According to rev-vdW-DF2, KCu4As2 in R-3m has a magnetic moment of 0.00 μB per formula unit.

According to r2SCAN, defect chalcopyrite mercury thiogallate has a magnetic moment per formula unit of 0.00 μB.

According to PBEsol, CeAgOS in P4/nmm (remark: another spin order may be lower) has a net magnetic moment of 0.98 μB per formula unit.

At the r2SCAN+D4 level, Sb4Se3 in R-3m shows a magnetic moment of 0.00 μB per formula unit.

According to r2SCAN, ZrRu3B in Pm-3m has a magnetic moment of 0.00 μB/formula unit.

At the r2SCAN level, Y2Au3Al5 in Ibam shows a magnetic moment per formula unit of 0.00 μB.

According to HSE06, ZnMnSi in P4/nmm (remark: not the ground state; doubtful: the cell isn't fully relaxed) has a total magnetic moment of 3.76 μB per formula unit.

According to r2SCAN+rVV10, LaPt3B in Pm-3m has a total spin moment of 0.00 μB per formula unit.

At the PBE level, La2Ir8B7 in P1 shows a magnetic moment of 0.00 μB per formula unit.

According to r2SCAN, Cu2MoO4 in P-1 has a net moment of 0.00 μB per formula unit.

According to LDA, MnFeGe2 in P4/mmm (remark: other calculations of this phase find no net moment) has a net magnetic moment per formula unit of 0.58 μB.

According to r2SCAN, Tl2Ag2MnO6 in C2/m has a total magnetic moment of 0.00 μB/formula unit.